DFT results

At the HSE06 level, a Ta_Mo-F_S pair in 2H-molybdenum disulfide shows a total spin moment for q = 0 of 0 Bohr magnetons and a total spin moment for q = -1 of 1 Bohr magnetons.
At the HSE06 level, a V_Ga-Zn_Ga pair in IGZO [P2/m, no. 10] (an ordered alloy) shows a total spin moment for q = -3 of 1 Bohr magnetons.
According to HSE06, N on C's site next to O on C's site in 3C-SiC [F-43m] has a total spin moment for q = +3 of 0 Bohr magnetons, a total spin moment for q = +2 of 1 Bohr magnetons and a total spin moment for q = +1 of 0 Bohr magnetons.
According to HSE06, a Li_Ga-In_Ga pair in monoclinic gallium oxide (remark: another spin is within 0.1 eV) has a total spin moment for q = 0 of 0 Bohr magnetons.
At the HSE06 level, Li on Al's site next to a vacancy of N in wurtzite AlN [P63mc] shows a total spin moment for q = +2 of 1 Bohr magnetons, a total spin moment for q = +1 of 0 Bohr magnetons, a total spin moment for q = 0 of 1 Bohr magnetons, a total spin moment for q = -1 of 0 Bohr magnetons and a total spin moment for q = -2 of 1 Bohr magnetons.
According to HSE06, a V_Ge-As_Si pair in zincblende Si0.5Ge0.5 (an ordered alloy) (remark: As_Si–v_Ge(0) can rearrange into a lower defect) has a total spin moment for q = 0 of 1 Bohr magnetons.
At the HSE06 level, Al on Ge's site next to Y on Ge's site in alpha-quartz GeO2 [P3121] (remark: Al_Ge–Y_Ge can rearrange into a lower defect) shows a total spin moment for q = 0 of 0 Bohr magnetons, a total spin moment for q = -1 of 1 Bohr magnetons and a total spin moment for q = -2 of 0 Bohr magnetons.
At the HSE06 level, a H_i-Cl_Te pair in zinc telluride [F-43m, no. 216] shows a total spin moment for q = +2 of 0 Bohr magnetons and a total spin moment for q = 0 of 0 Bohr magnetons.
At the HSE06 level, an Y_Hf-Sr_Hf pair in ordered Hf0.5Zr0.5O2 [Pc, no. 7] (an ordered alloy) (remark: the host may rearrange around Sr_Hf–Y_Hf(+1)) shows a total spin moment for q = +1 of 2 Bohr magnetons.
According to HSE06, Al on C's site next to B on C's site in C [Fd-3m] has a total spin moment for q = +1 of 1 Bohr magnetons, a total spin moment for q = 0 of 0 Bohr magnetons, a total spin moment for q = -1 of 1 Bohr magnetons and a total spin moment for q = -2 of 0 Bohr magnetons.
According to HSE06, a V_Si-As_Si pair in diamond cubic silicon (remark: another spin is within 0.1 eV) has a total spin moment for q = -1 of 0 Bohr magnetons.
According to HSE06, a Sb_Sn-Ga_Sn pair in rutile tin dioxide [P42/mnm, no. 136] has a total spin moment for q = +2 of 2 Bohr magnetons, a total spin moment for q = +1 of 1 Bohr magnetons and a total spin moment for q = 0 of 0 Bohr magnetons.